Calculated properties

formula	space group	case	theory	remark	result
Ti2Si3 (112)	Pmmn, No. 59	-	RPBE	-	adsorption energy of whole H2 in RPBE -0.21 eV
BaZnC2N4 (010)	Pbca, No. 61	outermost layer ZnN2, subsurface C, from the bulk band edges	DFT-r2SCAN	-	surface ionization energy 5.68 eV
BiCa2ScO6	R3, No. 146	-	r2SCAN+D3(BJ)-ATM	-	formation energy -2.71 eV per atom
La6CoNiAg2	R-3	-	DFT-r2SCAN	-	mean Bader basin volume (La) 28.2 Å³; mean Bader basin volume (Co) 22.9 Å³; mean Bader basin volume (Ni) 24.3 Å³; mean Bader basin volume (Ag) 40.5 Å³
In6Ba11O3	I4/mcm, No. 140	temperature: 300 K	DFT-r2SCAN	metallic, and in good metals electrons carry most of the heat; the lattice part leaves out scattering by electrons, so may be too high	lattice thermal conductivity 0.63 W/(m K); isotopically pure lattice thermal conductivity 0.63 W/(m K); lattice thermal conductivity in 100 nm grains 0.54 W/(m K); lattice thermal diffusivity 0.52 mm²/s; isochoric heat capacity 1.21 MJ/(m³ K); heat capacity weighted anharmonic linewidth percent of frequency 6.7
GaTiMg2	P4/mmm, No. 123	-	DFT-r2SCAN	-	states at the Fermi level per eV per atom of its element (Ti 3d) 0.44; states at the Fermi level per eV per atom of its element (Ga 4s) 0.007; states at the Fermi level per eV per atom of its element (Ga 4p) 0.26
AgMn2Hf3	P4/mmm, No. 123	at p = 10 GPa	DFT (LDA)	-	density of states within about 0.2 eV of the Fermi level 0.738 states/eV per atom
Ni2Si/Si(001) interface, with interfacial In	-	-	DFT-r2SCAN	-	interface energy 1.27 J/m²
Zn3Pd12Ta	P4/mmm, No. 123	-	DFT-r2SCAN	-	mean Bader charge (Ta) 1.67 e; mean Bader charge (Pd) -0.28 e; mean Bader charge (Zn) 0.55 e
auerbakhite (MnTl2As2S5)	-	-	DFT-r2SCAN	-	formation energy -0.48 eV per atom
CoNaKO3	C2/c, No. 15	-	r2SCAN+U	-	hole mass (at 14° from the normal to the ab plane) 2.2 m_e; hole mass (at 14° from a) 8.7 m_e; hole mass (along b) 36 m_e
Ti2ZnPb	P4/mmm	-	HSEsol	without LO-TO splitting	highest zone-center phonon frequency 291 cm⁻¹
PdB2O4	I-42d, No. 122	C-for-O substitution, at (0.07, 0.66, 0.25), Wyckoff 16e, for the growth condition that minimizes the defect's E_f	r2SCAN with HSE06 band edges	further charges may be stable	formation energy with Fermi level in mid gap 6.18 eV
NiSrLiF6	P-31c, No. 163	-	r2SCAN+U	-	nearest neighbours (Ni–F) 1.90 Å; nearest neighbours (Li–F) 2.02 Å; nearest neighbours (Sr–F) 2.43 Å
AlTlI4 (010)	P2_1/c, No. 14	outermost layer I (out of AlI2), subsurface I, AlI (out of AlI2) and I, from the bulk band edges	r2SCAN+rVV10	-	surface electron affinity 2.84 eV
ScYSrTe4	P2/m, No. 10	temperature: 300 K	r2SCAN+rVV10	-	lattice thermal conductivity 3.2 W/(m K); isotopically pure lattice thermal conductivity 3.2 W/(m K); lattice thermal conductivity in 100 nm grains 2.4 W/(m K); lattice thermal diffusivity 2.7 mm²/s; isochoric heat capacity 1.18 MJ/(m³ K); heat capacity weighted anharmonic linewidth percent of frequency 1.5